| compound | space group | system | theory | remark | result |
|---|---|---|---|---|---|
| Li2TlPO4 | I-42m | -0.5% [100] uniaxial strain | r²SCAN | without LO-TO splitting | top optical phonon 984 cm-1 |
| IrSbS | Pbca | - | r²SCAN | - | hole mass (along c) 0.87 m_e; hole mass (along a) 0.89 m_e; hole mass (along b) 1.3 m_e |